compound & space group & functional & ρ [g/cm3] & E$_{hull}$ (compound itself excluded from the hull) [meV per atom] & cohesive energy per atom [eV per atom] \\
\hline
ZnGa$_{2}$GeN$_{4}$ & I-42m, no. 121 & r²SCAN+rVV10 & 6.14 & 5 & 4.42 \\